crystal & space group & theory & result \\
\hline
YGG (Y$_3$Ga$_5$O$_{12}$) & - & hybrid DFT (HSE06) & unit cell volume 1854 Å³; number of formula units Z 8 \\
Ca3SiO & Imma & DFT (r2SCAN) & unit cell volume 417.8 Å³; number of atoms in the cell 20 \\
monoclinic Os$_2$GeSi & #4 & DFT (r2SCAN) & unit cell volume 113.0 Å³; number of formula units Z 2; volume per atom 14.12 Å³ \\
CaIn2S4 & Imma & DFT (r2SCAN) & unit cell volume 677.9 Å³; number of formula units Z 4 \\
Cr2(CN2)3 & R-3c & DFT (r2SCAN) & unit cell volume (hexagonal axes) 731.3 Å³; number of atoms in the cell 66 \\
tetragonal Co$_5$Be$_4$Si & #83 & DFT (r2SCAN) & unit cell volume 88.20 Å³; number of atoms in the cell 10 \\
monoclinic CuFeV$_2$O$_7$ & #5 & SevenNet-l3i5 (machine-learned potential) & unit cell volume 271.3 Å³; number of atoms in the cell 22; volume per atom 12.33 Å³ \\
trigonal Mg$_3$ZnCd$_2$S$_3$Se$_3$ & #157 & SevenNet-0 (machine-learned potential) & unit cell volume (12 atoms) 304.4 Å³ \\
tetragonal Nd$_2$Mn$_3$FeSi$_4$ & #115 & DFT-PBE & unit cell volume 163.2 Å³; number of formula units Z 1; volume per atom 16.32 Å³ \\
rhombohedral Bi & #166 & DFT (r2SCAN) & unit cell volume (hexagonal axes) 219.5 Å³; number of atoms in the cell 6 \\
tetragonal NaMn$_2$SbSe & #109 & DFT (r2SCAN) & unit cell volume (Z = 4) 501.8 Å³; volume per atom 25.09 Å³ \\
alpha-PbO2-type SnO$_2$ & #60 & DFT-PBEsol & unit cell volume 143.2 Å³; number of atoms in the cell 12 \\
hexagonal NaSrP & #186 & DFT-PBE & unit cell volume (6 atoms) 154.3 Å³ \\
rock-salt MgO & - & vdW-DF-cx & unit cell volume (Z = 4) 77.38 Å³ \\
trigonal TiSiO$_4$ & #164 & MACE-MPA-0 (machine-learned potential) & unit cell volume 246.9 Å³; number of atoms in the cell 12; volume per atom 20.58 Å³ \\
trigonal InGa$_3$N$_4$ & #156 & DFT (r2SCAN) & unit cell volume 99.06 Å³; number of atoms in the cell 8; volume per atom 12.38 Å³ \\
trigonal AgCuF$_6$ & #149 & DFT-PBEsol & unit cell volume 96.00 Å³; number of formula units Z 1 \\
Ti2RuCu & P4/mmm & DFT (r2SCAN) & unit cell volume 57.36 Å³; number of atoms in the cell 4 \\
orthorhombic LaRhTe & #62 & DFT (r2SCAN) & unit cell volume (Z = 4) 298.0 Å³ \\
spinel-type K$_2$Hg(CN)$_4$ & - & revTPSS & unit cell volume 2209 Å³; number of atoms in the cell 88 \\
Zr3Mn2Zn & P4/mmm & SevenNet-l3i5 (machine-learned potential) & unit cell volume (Z = 1) 105.2 Å³ \\
triclinic PbTi$_{14}$Sn$_4$TcO$_{40}$ & #2 & DFT (r2SCAN) & unit cell volume 659.4 Å³; number of formula units Z 1; volume per atom 10.99 Å³ \\
orthorhombic Mo$_3$NbSe$_8$ & #25 & DFT (LDA) & unit cell volume 236.6 Å³; number of formula units Z 1 \\
monoclinic Ti$_2$Al$_5$ & #12 & r²SCAN+rVV10 & unit cell volume 221.4 Å³; number of formula units Z 2; volume per atom 15.81 Å³ \\
hexagonal ZrRuAs & #189 & DFT-PBEsol & unit cell volume (Z = 3) 144.9 Å³; volume per atom 16.10 Å³ \\
cubic Zr$_3$Zn & #221 & WC & unit cell volume (Z = 1) 79.13 Å³ \\
tetragonal MgCd$_2$Te$_3$ & #136 & r²SCAN+rVV10 & unit cell volume 860.9 Å³; number of formula units Z 4 \\
orthorhombic La$_2$MgAlSe$_5$ & #36 & r²SCAN+rVV10 & unit cell volume 883.1 Å³; number of formula units Z 4; volume per atom 24.53 Å³ \\
tetragonal Y$_2$AsPSe$_8$ & #119 & SevenNet-l3i5 (machine-learned potential) & unit cell volume 715.5 Å³; number of atoms in the cell 24 \\
BaCuCrTe3 & P21/m & MACE-MPA-0 (machine-learned potential) & unit cell volume (Z = 2) 350.8 Å³ \\
rhombohedral TaNS & #166 & optPBE-vdW & unit cell volume (hexagonal axes, Z = 6) 289.4 Å³ \\
monoclinic CaZnTeO$_5$ & #15 & hybrid DFT (HSE06) & unit cell volume 420.1 Å³; number of formula units Z 4; volume per atom 13.13 Å³ \\